Calculated properties

lanthanum vanadate (I41/a), 300 K by r2SCAN → cubic anharmonicity of the forces at classical thermal amplitudes as a percentage of the harmonic term 15, Γ_4ph as a percentage of Γ_total for heat-carrying phonons 4, percentage contribution of tunneling to thermal conductivity 7
Zr3NbMoMnGe3 (Immm) by r2SCAN → enthalpy of formation -0.68 eV atom⁻¹
CsGdZnTeSe2 (Cmcm) by r²SCAN+rVV10 → AFM ordering temperature (T_N) 4.2 K, magnetic transition temperature from mean-field theory (MFT) 10 K, θ_CW -10 K, width of the magnon spectrum 0.74 meV, maximum magnon velocity v_max 0.43 km/s
Ti2Te (Pnnm) by r2SCAN → magnetization M 0.00 μ_B/atom